Computed values

Task: estimate the PBEsol+SOC result for Ca4PtZn3 (Pmm2).
Answer: unscreened plasma energy ħω_pl 3.8 eV, Fermi velocity v_F (rms) 0.42 ×10⁶ m/s, density of states at the Fermi level for both spins 0.74 per eV per atom, electron-phonon coupling strength 0.38, transport EPC parameter 0.39 and λ_tr-weighted median phonon energy 11 meV

Q: What does r2SCAN+SOC give for HfIn₃Na₃S₈ (R3̄m)?
A: The valence-band spin-splitting energy is 0.00 meV, the valence-band linear Rashba/Dresselhaus spin-splitting coefficient is 0.00 eV Å, the CB spin splitting is 0.00 meV and the k-linear conduction-band spin-splitting coefficient is 0.00 eV Å.

Task: estimate the Boltzmann equation in r2SCAN+rVV10 result for Ge₃Te₄ (Fd3̄m) (temperature: 300).
Answer: average frequency-normalised phonon broadening at 300 K from r2SCAN including dispersion interactions 40.0 %

Q: What does PBEsol+DMFT give for RuHfK₂O₆ (Fm3̄m) (fixed K₂NbRuO₆ cell)?
A: The largest persistent d-electron local moment in the paramagnet is 1.059 Bohr magnetons, the largest instantaneous d-electron local moment is 1.950 Bohr magnetons and the ratio of the quasiparticle effective mass to the band mass is 1.895.

Task: estimate the r2SCAN+rVV10 result for P6₃/mmc WSe₂ (0001)/R3̄c Ga₂O₃ (0001).
Answer: separation work 0.45 J m-2, shortest film–substrate distance 2.90 Å and interface dipole (ID) -0.74 eV

Task: estimate the DFT-r2SCAN result for Pt₅Rh₅Mo₂ (C2/m).
Answer: real part of the dielectric constant at a wavelength of 633 nm -22 and Im(ε) at 633 nm 51

Q: What does DFT-r2SCAN give for Ba₆O₅Se (C2/m)?
A: The conduction-band effective mass along the [101] axis is 0.44 m0, the electron effective mass along the b axis is 0.46 m0 and the electron m* at 2° relative to [101̄] is 0.91 m0.

Q: What does DFT-r2SCAN give for NaAsO₃NH₃ (P6₃)?
A: The distance between the nearest nitrogen and hydrogen atoms is 1.05 Å, the distance between the nearest arsenic and oxygen atoms is 1.67 Å and the distance between the nearest sodium and oxygen atoms is 2.39 Å.